Calculated properties

We ran r²SCAN+U on ZnNi2WO6 (R3) and found that its mean Zn Bader volume is 9.5 Å³, its mean Ni Bader volume is 8.8 Å³, its mean W Bader volume is 8.7 Å³ and its mean O Bader volume is 11.6 Å³.
We ran DFT-r2SCAN on PtCu15Au4 (P4/mmm) and found that its mean Pt Bader volume is 17.8 Å³, its mean Cu Bader volume is 11.2 Å³ and its mean Au Bader volume is 18.0 Å³.
We ran DFT-r2SCAN on BiMgRuO₆ (P-31c) and found that its mean Bi Bader volume is 13.1 Å³, its mean Mg Bader volume is 5.1 Å³, its mean Ru Bader volume is 9.7 Å³ and its mean O Bader volume is 13.2 Å³.
When Ce₂ReAl₃ (P6₃/mmc) is calculated with DFT-r2SCAN, the mean Ce Bader volume is 20.8 Å³, the mean Re Bader volume is 32.2 Å³ and the mean Al Bader volume is 15.3 Å³.
When CsTlAgCl₃ (P2₁/m) is calculated with r²SCAN+rVV10, the mean Cs Bader volume is 37.0 Å³, the mean Tl Bader volume is 31.1 Å³, the mean Ag Bader volume is 22.4 Å³ and the mean Cl Bader volume is 32.2 Å³.
We ran DFT-r2SCAN on MnNiRuAl (F-43m) and found that its mean Mn Bader volume is 10.3 Å³, its mean Ni Bader volume is 14.0 Å³, its mean Ru Bader volume is 20.6 Å³ and its mean Al Bader volume is 5.8 Å³.
When Zr₃Mn₂Cu (P4/mmm) is calculated with DFT-r2SCAN, the mean Zr Bader volume is 17.2 Å³, the mean Mn Bader volume is 20.2 Å³ and the mean Cu Bader volume is 19.1 Å³.
When Cu₂HfTeSeS (C2/m) is calculated with DFT-r2SCAN, the mean Cu Bader volume is 14.1 Å³, the mean Hf Bader volume is 13.7 Å³, the mean Te Bader volume is 32.7 Å³, the mean Se Bader volume is 33.4 Å³ and the mean S Bader volume is 28.0 Å³.